First-principles data

Ag2Mg3S4 in I222 was studied in PBE, where its unit cell volume equals 425.7 Å³ and its number of atoms in the cell equals 18.

Ba2Mg3In in R-3m was studied in r2SCAN+SOC, where its unit cell volume (hexagonal axes, Z = 3) equals 588.4 Å³.